First-principles data

## monoclinic Ti3S2Se2Te2 [C2/m, monoclinic]
rev-vdW-DF2 results
unit cell volume (Z = 2): 417.4 Å³